Computed values

Compound, Space group, Functional, Cell volume [Å³], Number of formula units Z
SiGe5Sb8, Pm, DFT-r2SCAN, 438.2, 1